Simulation summary

r2SCAN meta-GGA run on GaHf4C2Sb in P-6m2, #187 finished: V_zz(Ga) = -17.0 ×10²¹ V/m², η_Q(Ga) = 0.00, abs(C_Q) for Ga = 70.3 MHz, maximum gallium nuclear quadrupole resonance (NQR) frequency = 35.1 MHz, V_zz(C) = 0.16 ×10²¹ V/m², η_Q(C) = 0.00
r2SCAN+rVV10 run on potassium indium telluride (KInTe2) in I4/mcm, #140 finished: V_zz(K) = 1.23 ×10²¹ V/m², η_Q(K) = 0.00, abs(C_Q) for K = 1.80 MHz, maximum potassium nuclear quadrupole resonance (NQR) frequency = 0.899 MHz, V_zz(In) = -2.47 ×10²¹ V/m², η_Q(In) = 0.00
r2SCAN meta-GGA run on sodium beryllium fluoride (Na2BeF4) in P21/c, #14 finished: V_zz(Be) = 0.075 ×10²¹ V/m², η_Q(Be) = 0.89, abs(C_Q) for Be = 0.096 MHz, maximum beryllium nuclear quadrupole resonance (NQR) frequency = 0.054 MHz
r2SCAN meta-GGA run on intermetallic La4Ni2Zn3 in P2/m, #10 finished: V_zz(Ni) = 6.22 ×10²¹ V/m², η_Q(Ni) = 0.58, abs(C_Q) for Ni = 24.3 MHz, maximum nickel nuclear quadrupole resonance (NQR) frequency = 12.8 MHz
r2SCAN meta-GGA run on intermetallic Ba2Au4ZnIn3 in P-4m2, #115 finished: V_zz(Ba) = 1.75 ×10²¹ V/m², η_Q(Ba) = 0.32, abs(C_Q) for Ba = 9.98 MHz, maximum barium nuclear quadrupole resonance (NQR) frequency = 5.07 MHz, V_zz(Zn) = 4.91 ×10²¹ V/m², η_Q(Zn) = 0.00
r2SCAN meta-GGA run on scandium hafnium nitride (Sc5HfN4) in C2/m, #12 finished: V_zz(Hf) = -4.41 ×10²¹ V/m², η_Q(Hf) = 0.33, abs(C_Q) for Hf = 360 MHz, maximum hafnium nuclear quadrupole resonance (NQR) frequency = 76.2 MHz
r2SCAN meta-GGA run on intermetallic Ba2AuIn in P4/mmm, #123 finished: V_zz(Ba) = -3.68 ×10²¹ V/m², abs(C_Q) for Ba = 21.0 MHz, maximum barium nuclear quadrupole resonance (NQR) frequency = 10.7 MHz, V_zz(In) = 6.09 ×10²¹ V/m², η_Q(In) = 0.00
r2SCAN meta-GGA run on hafnium chromium carbide (HfCrC) in P-62m, #189 finished: V_zz(Hf) = 0.98 ×10²¹ V/m², η_Q(Hf) = 0.21, abs(C_Q) for Hf = 79.9 MHz, maximum hafnium nuclear quadrupole resonance (NQR) frequency = 17.0 MHz, V_zz(Cr) = 1.83 ×10²¹ V/m², η_Q(Cr) = 0.11
r2SCAN meta-GGA run on intermetallic TiNiRuRh in Pmmm, #47 finished: V_zz(Ti) = 0.74 ×10²¹ V/m², η_Q(Ti) = 0.72, abs(C_Q) for Ti = 4.41 MHz, maximum titanium nuclear quadrupole resonance (NQR) frequency = 0.893 MHz, V_zz(Ni) = -0.27 ×10²¹ V/m², η_Q(Ni) = 0.44
r2SCAN meta-GGA run on Ti2Pd6Au in C2/m finished: V_zz(Ti) = -1.28 ×10²¹ V/m², η_Q(Ti) = 0.63, abs(C_Q) for Ti = 7.63 MHz, maximum titanium nuclear quadrupole resonance (NQR) frequency = 1.57 MHz
r2SCAN meta-GGA run on BaRuInGa2 in P4/mmm finished: V_zz(Ga) = -20.1 ×10²¹ V/m², η_Q(Ga) = 0.07, abs(C_Q) for Ga = 83.2 MHz, maximum gallium nuclear quadrupole resonance (NQR) frequency = 41.6 MHz
r2SCAN meta-GGA run on intermetallic Ti2Nb4Mo3 in P-3m1, #164 finished: V_zz(Ti) = -0.31 ×10²¹ V/m², η_Q(Ti) = 0.00, abs(C_Q) for Ti = 1.84 MHz, maximum titanium nuclear quadrupole resonance (NQR) frequency = 0.395 MHz
r2SCAN meta-GGA run on copper zinc oxide (Cu6ZnO8) in Fm-3m, #225 finished: V_zz(Cu) = 1.72 ×10²¹ V/m², η_Q(Cu) = 0.08, abs(C_Q) for Cu = 9.17 MHz, maximum copper nuclear quadrupole resonance (NQR) frequency = 4.59 MHz, V_zz(Zn) = 1.11 ×10²¹ V/m², η_Q(Zn) = 0.30
r2SCAN meta-GGA run on intermetallic NbMnNi4 in C2/m, #12 finished: V_zz(Nb) = 4.21 ×10²¹ V/m², η_Q(Nb) = 0.84, abs(C_Q) for Nb = 32.6 MHz, maximum niobium nuclear quadrupole resonance (NQR) frequency = 5.10 MHz, V_zz(Mn) = 0.85 ×10²¹ V/m², η_Q(Mn) = 0.19
r2SCAN meta-GGA run on PdNa2SiP2 in Ibam, #72 finished: V_zz(P) = 3.98 ×10²¹ V/m², η_Q(P) = 0.49
r2SCAN meta-GGA run on intermetallic CaCu2Sn in P63/mmc, #194 finished: V_zz(Ca) = -1.61 ×10²¹ V/m², η_Q(Ca) = 0.00, abs(C_Q) for Ca = 1.59 MHz, maximum calcium nuclear quadrupole resonance (NQR) frequency = 0.340 MHz, V_zz(Cu) = 3.99 ×10²¹ V/m², η_Q(Cu) = 0.00
r2SCAN meta-GGA run on barium calcium gold silicide (BaCaAuSi3) in Fmmm, #69 finished: V_zz(Ba) = -5.01 ×10²¹ V/m², η_Q(Ba) = 0.70, abs(C_Q) for Ba = 28.6 MHz, maximum barium nuclear quadrupole resonance (NQR) frequency = 15.4 MHz, V_zz(Ca) = 0.61 ×10²¹ V/m², η_Q(Ca) = 0.11
r2SCAN meta-GGA run on intermetallic Sc4CoRu2Sn in R-3m, #166 finished: V_zz(Co) = 1.40 ×10²¹ V/m², η_Q(Co) = 0.00, abs(C_Q) for Co = 14.3 MHz, maximum cobalt nuclear quadrupole resonance (NQR) frequency = 3.06 MHz, V_zz(Ru) = -0.89 ×10²¹ V/m², η_Q(Ru) = 0.00
r2SCAN meta-GGA run on Y3Pd13B2 in P6/mmm finished: V_zz(B) = -0.63 ×10²¹ V/m², η_Q(B) = 0.00, abs(C_Q) for B = 0.618 MHz, maximum boron nuclear quadrupole resonance (NQR) frequency = 0.309 MHz
r2SCAN+rVV10 run on lanthanum gold arsenide (La2Au3As3) in P63/mcm, #193 finished: V_zz(La) = 0.52 ×10²¹ V/m², η_Q(La) = 0.00, abs(C_Q) for La = 2.58 MHz, maximum lanthanum nuclear quadrupole resonance (NQR) frequency = 0.553 MHz, V_zz(As) = -16.7 ×10²¹ V/m², η_Q(As) = 0.67
r2SCAN meta-GGA run on intermetallic TiPtAl in P63/mmc, #194 finished: V_zz(Al) = 3.47 ×10²¹ V/m², η_Q(Al) = 0.00, abs(C_Q) for Al = 12.3 MHz, maximum aluminum nuclear quadrupole resonance (NQR) frequency = 3.69 MHz
r2SCAN meta-GGA run on Ca2Ni4Ga3Ge in P-4m2 finished: V_zz(Ca) = 0.62 ×10²¹ V/m², η_Q(Ca) = 0.62, abs(C_Q) for Ca = 0.611 MHz, maximum calcium nuclear quadrupole resonance (NQR) frequency = 0.126 MHz, V_zz(Ge) = -5.64 ×10²¹ V/m², η_Q(Ge) = 0.00
r2SCAN meta-GGA run on Y3Al2Sn2 in Immm finished: V_zz(Al) = 1.25 ×10²¹ V/m², η_Q(Al) = 0.34, abs(C_Q) for Al = 4.44 MHz, maximum aluminum nuclear quadrupole resonance (NQR) frequency = 1.30 MHz, V_zz(Sn) = 6.71 ×10²¹ V/m², η_Q(Sn) = 0.97
r2SCAN meta-GGA run on V4GeSiC2 in P-6m2, #187 finished: V_zz(Ge) = -17.4 ×10²¹ V/m², η_Q(Ge) = 0.00, abs(C_Q) for Ge = 82.3 MHz, maximum germanium nuclear quadrupole resonance (NQR) frequency = 13.7 MHz, V_zz(Si) = -6.55 ×10²¹ V/m², η_Q(Si) = 0.00
r2SCAN meta-GGA run on intermetallic Ca2RhIr2 in Immm, #71 finished: V_zz(Ca) = -2.87 ×10²¹ V/m², η_Q(Ca) = 0.16, abs(C_Q) for Ca = 2.83 MHz, maximum calcium nuclear quadrupole resonance (NQR) frequency = 0.605 MHz, V_zz(Rh) = 5.87 ×10²¹ V/m²
r2SCAN meta-GGA run on intermetallic CaPt2In3 in Pn-3m, #224 finished: V_zz(Ca) = 0.00 ×10²¹ V/m², V_zz(In) = -4.63 ×10²¹ V/m², η_Q(In) = 0.00, abs(C_Q) for In = 86.5 MHz, maximum indium nuclear quadrupole resonance (NQR) frequency = 14.4 MHz
r2SCAN meta-GGA run on AlRhF6 in R-3 finished: V_zz(F) = 16.7 ×10²¹ V/m², η_Q(F) = 0.28
r2SCAN meta-GGA run on TlNiNpS3 in P21/m finished: V_zz(Tl) = -3.35 ×10²¹ V/m², η_Q(Tl) = 0.57, V_zz(Ni) = -5.40 ×10²¹ V/m², η_Q(Ni) = 0.45, abs(C_Q) for Ni = 21.1 MHz, maximum nickel nuclear quadrupole resonance (NQR) frequency = 10.9 MHz
r2SCAN meta-GGA run on intermetallic Zr6TiPd in I4/mmm, #139 finished: V_zz(Ti) = -2.77 ×10²¹ V/m², η_Q(Ti) = 0.00, abs(C_Q) for Ti = 16.6 MHz, maximum titanium nuclear quadrupole resonance (NQR) frequency = 3.55 MHz, V_zz(Pd) = 3.82 ×10²¹ V/m², η_Q(Pd) = 0.00
r2SCAN+rVV10 run on Cu5Si2Te7 in C2 finished: V_zz(Si) = 1.83 ×10²¹ V/m², η_Q(Si) = 0.10
r2SCAN meta-GGA run on bismuth indium gallium sulfide (BiInGa2S6) in C2/c, #15 finished: V_zz(Bi) = 6.57 ×10²¹ V/m², η_Q(Bi) = 0.32, abs(C_Q) for Bi = 67.0 MHz, maximum bismuth nuclear quadrupole resonance (NQR) frequency = 11.1 MHz, V_zz(In) = -11.2 ×10²¹ V/m², η_Q(In) = 0.26
r2SCAN meta-GGA run on ScWMn4 in F-43m finished: V_zz(Sc) = 0.69 ×10²¹ V/m², η_Q(Sc) = 0.70, abs(C_Q) for Sc = 3.66 MHz, maximum scandium nuclear quadrupole resonance (NQR) frequency = 0.742 MHz, V_zz(W) = 4.26 ×10²¹ V/m², η_Q(W) = 0.09